Within PET-OMat-S (machine-learned potential), Sc6ZnS2 (P-6) is found to have a configurational energy relative to the ordered P-62m structure containing 0% unlike pairs of -65.26 meV/atom.